## B4 Co3 Fe1 Ni4 (Amm2, No. 38)
LAK results
remark: another spin order may be lower
magnetic moment: 7.63 μB per formula unit